Computed values

1. Zr3NiRhPdAl3 (space group P-6): r2SCAN compression modulus 151 GPa
2. Li2Cs2GeO4(0 1 0) surface (space group P-1), CsO termination above Li: r2SCAN mean tensile surface stress (τ_11 + τ_22)/2 0.4 N/m
3. ZnS (space group P63mc): GW (G₀W₀@r2SCAN) calculated band gap 3.66 eV; vs observed: ZnS (phase not stated): band gap 3.6 eV (bulk)
4. ZnPdCaSi2 (space group I-4m2): r2SCAN number of 4d electrons per palladium atom in filled states 9.4, palladium 4d band centre (filled states only, Fermi level at zero) -3.71 eV, number of 3d electrons per zinc atom in filled states 9.9, zinc 3d band centre (filled states only, Fermi level at zero) -7.71 eV, number of 3p electrons per silicon atom in filled states 3.5, silicon 3p band centre (filled states only, Fermi level at zero) -3.23 eV
5. InPt3La2Si4 (space group P-4m2), neutral lanthanum vacancy (V_La), 30-atom supercell: HSE06 density of states N(E) averaged over approximately E_F ± 0.4 eV 0.279 states/eV per atom
6. VRbOF3 (space group Pbam): r2SCAN+U elastic modulus c44 17.0 GPa, elastic modulus c55 19.8 GPa, elastic modulus c66 16.8 GPa
7. MoLiF4 (space group P21/c): r2SCAN+U magnetic moment per atom 0.00 μB per atom
8. Cs5BiMo4O16 (space group C2/c), interstitial H, in the growth that favours it most: r2SCAN with HSE06 band edges defect formation energy of the +1 charge state for E_F at the valence band edge -2.05 eV, defect formation energy of the 0 charge state for E_F at the valence band edge 1.01 eV, defect formation energy of the -1 charge state for E_F at the valence band edge 5.29 eV